[DFT (r2SCAN)] tetragonal AsFRhSr (No. 129): nearest neighbours (Rh–As) = 2.45 Å, nearest neighbours (Sr–F) = 2.49 Å